Calculated properties

Formula	Space group	Functional	Result
K (potassium)	Im-3m	revPBE	cell volume 159.4 Å³; number of atoms in the cell 2; volume per atom 79.70 Å³
MnMo2O7	P63/m	r2SCAN+U	cell volume 392.2 Å³; number of atoms in the cell 20
Al10Ge2O19	Cmc21	DFT (r2SCAN)	cell volume (124 atoms) 1388 Å³; volume per atom 11.19 Å³
Ba2ZrSnO6	Fm-3m	RPBE	cell volume (40 atoms) 614.8 Å³
Fe2Co5Ni	I4/mmm	DFT (LDA)	cell volume (16 atoms) 162.3 Å³; volume per atom 10.14 Å³
HfSn3O8	P2	DFT (r2SCAN)	cell volume 143.8 Å³; number of formula units Z 1
AgPbOBr	P4/nmm	r2SCAN+rVV10	cell volume 177.0 Å³; number of formula units Z 2
Rb3La2YO6	C2/m	DFT (r2SCAN)	cell volume (24 atoms) 452.4 Å³; volume per atom 18.85 Å³
Pb2YNbO6	Fm-3m	SevenNet-l3i5 (machine-learned potential)	cell volume (40 atoms) 607.7 Å³
SrCuNiP2	C2	DFT (r2SCAN)	cell volume 476.1 Å³; number of atoms in the cell 30; volume per atom 15.87 Å³
KBeF3 (potassium trifluoroberyllate)	Pbcm	r2SCAN+rVV10	cell volume (20 atoms) 252.0 Å³; volume per atom 12.60 Å³
Li2ScSbS4	P2/m	DFT (r2SCAN)	cell volume (Z = 1) 154.2 Å³; volume per atom 19.27 Å³